SrRh2B2 in Fddd; r2SCAN meta-GGA (remark: may be too low, without LO-TO splitting); highest phonon frequency ω_max 740 cm^-1
cation-ordered rock-salt NbLi₃O₄; r2SCAN meta-GGA; highest phonon frequency ω_max 835 cm^-1; maximum longitudinal phonon frequency at the Gamma point 830 cm^-1; average phonon frequency 381 cm^-1; Debye temperature from the first moment of the phonon density of states 731 K; largest phonon DOS gap 66 cm^-1; zero-point vibrational energy (ZPVE) 70.9 meV per atom
monoclinic Mn₅C₂ in C2/c, No. 15; r2SCAN meta-GGA; highest phonon frequency ω_max 611 cm^-1; average phonon frequency 289 cm^-1; Debye temperature from the first moment of the phonon density of states 554 K; largest phonon DOS gap 68 cm^-1; zero-point vibrational energy (ZPVE) 53.7 meV per atom; isochoric specific heat capacity (298 K) 0.489 J/g·K
CuC2NH2Br in P-1; r2SCAN+rVV10; highest phonon frequency ω_max 3180 cm^-1; average phonon frequency 853 cm^-1; Debye temperature from the first moment of the phonon density of states 1636 K; largest phonon DOS gap 1543 cm^-1; zero-point vibrational energy (ZPVE) 158.6 meV per atom; isochoric specific heat capacity (298 K) 0.497 J/g·K
monoclinic CrMnF₅ in C2/c, No. 15; r2SCAN+U; highest phonon frequency ω_max 691 cm^-1; maximum longitudinal phonon frequency at the Gamma point 691 cm^-1; average phonon frequency 286 cm^-1; Debye temperature from the first moment of the phonon density of states 549 K; largest phonon DOS gap 0 cm^-1; zero-point vibrational energy (ZPVE) 53.2 meV per atom
HgAs2O6 in P-31m; r2SCAN meta-GGA; highest phonon frequency ω_max 771 cm^-1; maximum longitudinal phonon frequency at the Gamma point 751 cm^-1; average phonon frequency 412 cm^-1; Debye temperature from the first moment of the phonon density of states 791 K; largest phonon DOS gap 32 cm^-1; zero-point vibrational energy (ZPVE) 76.7 meV per atom
hexagonal V₂Ca₃O₃S₄ in P6₃, No. 173; r2SCAN meta-GGA (remark: may be too low, without LO-TO splitting); highest phonon frequency ω_max 850 cm^-1
Au3SbS3 in R3c; r2SCAN meta-GGA; highest phonon frequency ω_max 358 cm^-1; average phonon frequency 167 cm^-1; Debye temperature from the first moment of the phonon density of states 320 K; largest phonon DOS gap 114 cm^-1; zero-point vibrational energy (ZPVE) 31.0 meV per atom; isochoric specific heat capacity (298 K) 0.200 J/g·K
orthorhombic Y₂SrS₄ in Pnma, No. 62; r2SCAN meta-GGA; highest phonon frequency ω_max 364 cm^-1; maximum longitudinal phonon frequency at the Gamma point 364 cm^-1; average phonon frequency 184 cm^-1; Debye temperature from the first moment of the phonon density of states 354 K; largest phonon DOS gap 0 cm^-1; zero-point vibrational energy (ZPVE) 34.3 meV per atom
stannite Cu2CdSnSe4 in I-42m; r2SCAN meta-GGA (remark: may be too low, without LO-TO splitting); highest phonon frequency ω_max 237 cm^-1
Gd6IrO12 in R-3; r2SCAN meta-GGA; highest phonon frequency ω_max 697 cm^-1; average phonon frequency 310 cm^-1; Debye temperature from the first moment of the phonon density of states 594 K; largest phonon DOS gap 38 cm^-1; zero-point vibrational energy (ZPVE) 57.6 meV per atom; isochoric specific heat capacity (298 K) 0.289 J/g·K
pyrite-type SiN₂; r2SCAN meta-GGA; highest phonon frequency ω_max 1019 cm^-1; average phonon frequency 669 cm^-1; Debye temperature from the first moment of the phonon density of states 1283 K; largest phonon DOS gap 79 cm^-1; zero-point vibrational energy (ZPVE) 124.4 meV per atom; isochoric specific heat capacity (298 K) 0.622 J/g·K
AgGa(SeO4)2 in C2/m; r2SCAN meta-GGA; highest phonon frequency ω_max 965 cm^-1; maximum longitudinal phonon frequency at the Gamma point 965 cm^-1; average phonon frequency 382 cm^-1; Debye temperature from the first moment of the phonon density of states 733 K; largest phonon DOS gap 213 cm^-1; zero-point vibrational energy (ZPVE) 71.1 meV per atom
NiAs-type TiSb; r2SCAN meta-GGA; highest phonon frequency ω_max 248 cm^-1; average phonon frequency 165 cm^-1; Debye temperature from the first moment of the phonon density of states 316 K; largest phonon DOS gap 38 cm^-1; zero-point vibrational energy (ZPVE) 30.6 meV per atom; isochoric specific heat capacity (298 K) 0.277 J/g·K
HgCrO4 in Cmcm; r2SCAN meta-GGA; highest phonon frequency ω_max 994 cm^-1; maximum longitudinal phonon frequency at the Gamma point 994 cm^-1; average phonon frequency 358 cm^-1; Debye temperature from the first moment of the phonon density of states 688 K; largest phonon DOS gap 290 cm^-1; zero-point vibrational energy (ZPVE) 66.7 meV per atom
C12H12CdCl2N2O2 in P-1; r2SCAN+rVV10; highest phonon frequency ω_max 3201 cm^-1; average phonon frequency 1088 cm^-1; Debye temperature from the first moment of the phonon density of states 2087 K; largest phonon DOS gap 1399 cm^-1; zero-point vibrational energy (ZPVE) 202.3 meV per atom; isochoric specific heat capacity (298 K) 0.748 J/g·K
monoclinic In₅CsS₈ in C2/m, No. 12; r2SCAN meta-GGA; highest phonon frequency ω_max 348 cm^-1; maximum longitudinal phonon frequency at the Gamma point 348 cm^-1; average phonon frequency 175 cm^-1; Debye temperature from the first moment of the phonon density of states 336 K; largest phonon DOS gap 10 cm^-1; zero-point vibrational energy (ZPVE) 32.5 meV per atom
orthorhombic NiLaSrO₄ in Cmcm, No. 63; r2SCAN+U (remark: may be too low, without LO-TO splitting); highest phonon frequency ω_max 660 cm^-1
BaCu2O4 in I41/a; r2SCAN meta-GGA; highest phonon frequency ω_max 676 cm^-1; maximum longitudinal phonon frequency at the Gamma point 676 cm^-1; average phonon frequency 339 cm^-1; Debye temperature from the first moment of the phonon density of states 650 K; largest phonon DOS gap 39 cm^-1; zero-point vibrational energy (ZPVE) 63.0 meV per atom
Ba2CaGa2As4 in C2/m; r2SCAN+rVV10 (remark: may be too low, without LO-TO splitting); highest phonon frequency ω_max 274 cm^-1
Sr3Si2P4 in C2/c; r2SCAN+rVV10; highest phonon frequency ω_max 507 cm^-1; maximum longitudinal phonon frequency at the Gamma point 507 cm^-1; average phonon frequency 224 cm^-1; Debye temperature from the first moment of the phonon density of states 430 K; largest phonon DOS gap 61 cm^-1; zero-point vibrational energy (ZPVE) 41.7 meV per atom
tetragonal HfGeS in P4/nmm, No. 129; r2SCAN meta-GGA (remark: may be too low, without LO-TO splitting); highest phonon frequency ω_max 321 cm^-1
monoclinic Ag₂BaSiSe₂S₂ in C2, No. 5; r2SCAN+rVV10; highest phonon frequency ω_max 530 cm^-1; maximum longitudinal phonon frequency at the Gamma point 530 cm^-1; average phonon frequency 170 cm^-1; Debye temperature from the first moment of the phonon density of states 325 K; largest phonon DOS gap 84 cm^-1; zero-point vibrational energy (ZPVE) 31.5 meV per atom
cubic Rh₃TmC in Pm3̄m, No. 221; r2SCAN meta-GGA; highest phonon frequency ω_max 642 cm^-1; average phonon frequency 204 cm^-1; Debye temperature from the first moment of the phonon density of states 392 K; largest phonon DOS gap 10 cm^-1; zero-point vibrational energy (ZPVE) 38.0 meV per atom; isochoric specific heat capacity (298 K) 0.229 J/g·K